D019 Ti3Sn (P63/mmc, hexagonal) by PBEsol → volume of the unit cell (Z = 2) 138.8 Å³
Pb (Im-3m, cubic) by PBEsol → volume of the conventional unit cell 59.60 Å³, number of atoms in the cell 2
CrMoO6 (P4mm, tetragonal) by PBEsol → unit cell volume (8 atoms) 107.5 Å³
Ag2NiSn (F-43m, cubic) by PBE → cell volume (Z = 4) 273.5 Å³
BaCd2Zn2Se5 (P-4m2, tetragonal) by r2SCAN+rVV10 → unit-cell volume (10 atoms) 262.6 Å³
Na2SO4·H2O (P21, monoclinic) by r2SCAN → conventional cell volume (20 atoms) 264.0 Å³, volume per atom 13.20 Å³
FePt2Pd (P4/mmm, tetragonal) by PBEsol → unit cell volume (Z = 1) 56.84 Å³
AlZr3S6 (P321, trigonal) by r2SCAN+rVV10 → unit cell volume (20 atoms) 418.6 Å³, volume per atom 20.93 Å³
SrPdAuAsSb (P4/nmm, tetragonal) by SevenNet-0 (machine-learned potential) → unit-cell volume (10 atoms) 236.0 Å³
LiCl (P63/mmc) by PBEsol → unit cell volume 76.93 Å³, number of formula units Z 2
BiCuInSe4 (Imma, orthorhombic) by r2SCAN+rVV10 → conventional cell volume 703.6 Å³, number of formula units Z 4, volume per atom 25.13 Å³
Hf7Al3B20 (P6/mmm) by PBEsol → cell volume (Z = 1) 281.7 Å³, volume per atom 9.390 Å³
RaZnOSe (Cmcm, orthorhombic) by HSE06 → cell volume V 354.9 Å³, number of formula units Z 4
PtAg3 (Pm-3m, cubic) by HSE06 → volume of the conventional unit cell 67.35 Å³, number of atoms in the cell 4
Fe7Pt (I4/mmm, tetragonal) by PBEsol → cell volume 188.8 Å³, number of atoms in the cell 16
Mg5CdO6 (P2/m, monoclinic) by MACE-MPA-0 (machine-learned potential) → unit-cell volume 124.3 Å³, number of atoms in the cell 12
AgCoPd2As2 (P-4m2, tetragonal) by HISS (remark: doubtful) → unit cell volume 97.60 Å³, number of atoms in the cell 6, volume per atom 16.27 Å³
orthorhombic ZnSb by r2SCAN → conventional cell volume (Z = 8) 391.2 Å³, volume per atom 24.45 Å³
SrZrF6 (P312, trigonal) by rev-vdW-DF2 → unit cell volume (8 atoms) 149.4 Å³
TaNbC (P3m1, trigonal) by LDA → conventional cell volume 40.59 Å³, number of formula units Z 1
La3MoW2N6 (C2/m, monoclinic) by PBEsol (remark: doubtful: it relaxed to a cell whose proportions differ from the given one's by over 8%) → cell volume 336.1 Å³, number of atoms in the cell 24
VSbO5 (C2/c) by r2SCAN+U → unit cell volume 402.9 Å³, number of formula units Z 4, volume per atom 14.39 Å³
Rb2CeNp2S6 (C2/m, monoclinic) by r2SCAN+rVV10 → unit cell volume 674.1 Å³, number of formula units Z 2, volume per atom 30.64 Å³
SrHSCl (P63mc, hexagonal) by PET-OMat-S (machine-learned potential) → unit cell volume (8 atoms) 230.6 Å³